Simulation summary

| Compound | Space group | lab value | Functional | Dominant Raman mode frequency [cm-1] | Percent of the area under the Raman spectrum due to the strongest band | Scattering efficiency of the most intense Raman band [×10⁻⁹ per cm per sr] | Total Raman scattering efficiency [×10⁻⁹ per cm per sr] | Mean ε∞ |
|---|---|---|---|---|---|---|---|---|
| indium aluminum antimonide (InAlSb2) | P-4m2, #115 | - | r2SCAN+rVV10 and r2SCAN | 52 | 32 | 4000 | 12000 | 11.98 |
| rhombohedral TaAgO3 | R3c, #161 | - | r2SCAN | 53 | 48 | 3000 | 6300 | 5.91 |
| S | P3221, #154 | - | r2SCAN+rVV10 and r2SCAN | 482 | 30 | 1100 | 3600 | 5.49 |
| CaAl2O7B2 | R-3c, #167 | - | r2SCAN | 403 | 39 | 13 | 32 | 2.40 |
| WO2Cl2 | Pmc21 | - | r2SCAN+rVV10 and r2SCAN | 798 | 27 | 1600 | 5800 | 3.50 |
| Cd3Mg2TeS4 | I-4m2, #119 | - | r2SCAN+rVV10 and r2SCAN | 106 | 41 | 260 | 630 | 5.18 |
| Be5Te3Se2 | I-4m2, #119 | - | r2SCAN | 479 | 46 | 290 | 630 | 6.42 |
| pyrite-type GeN2 | - | - | r2SCAN | 965 | 92 | 500 | 540 | 6.70 |
| HfSe3 | P21/m | - | r2SCAN+rVV10 and r2SCAN | 292 | 65 | 87000 | 130000 | 9.27 |
| MoErO4Cl | C2/m, #12 | - | r2SCAN | 972 | 32 | 340 | 1000 | 3.53 |
| Al2Sr2SiO7 | P21, #4 | - | r2SCAN | 590 | 21 | 14 | 67 | 2.79 |
| MgGaAlTe4 | I-4 | - | r2SCAN+rVV10 and r2SCAN | 100 | 44 | 4400 | 10000 | 7.08 |
| strontium calcium tungsten nitride (Sr2CaWN4) | Pmn21, #31 | - | r2SCAN | 419 | 13 | 110 | 860 | 4.63 |
| magnesium cadmium zinc telluride (MgCdZn2Te4) | I-42m, #121 | - | r2SCAN+rVV10 and r2SCAN | 61 | 49 | 200 | 420 | 6.91 |
| SnSrSi3O9 | P-6c2, #188 | - | r2SCAN | 533 | 27 | 27 | 100 | 2.71 |
| MoTe2 | P-6m2 | MoTe2 (2H, P63/mmc): electronic permittivity = 20.3 (in the basal plane, infrared reflectivity) | r2SCAN+rVV10 and r2SCAN | 178 | 91 | 7900 | 8700 | 15.18 |
| alpha-AlCuCl4 | - | - | r2SCAN | 345 | 31 | 110 | 360 | 2.91 |
| Mg7SiN6 | Ibam, #72 | - | r2SCAN | 380 | 25 | 170 | 700 | 4.84 |
| zinc-blende BeS | F-43m, #216 | - | r2SCAN | 564 | 100 | 110 | 110 | 4.94 |
| tin niobium oxide (SnNb2O6) | R3m, #160 | - | r2SCAN | 648 | 24 | 1600 | 6600 | 5.49 |
| NaAlMo2O8 | C2/c | - | r2SCAN | 987 | 32 | 230 | 730 | 3.14 |
| α-AgGaO2 | R-3m | - | r2SCAN | 670 | 96 | 200 | 210 | 5.57 |
| lanthanum indium sulfide (La5InS8) | I-4, #82 | - | r2SCAN | 240 | 30 | 2100 | 7100 | 8.24 |
| Ru2SeS3 | P21, #4 | - | r2SCAN | 328 | 23 | 3300 | 14000 | 14.99 |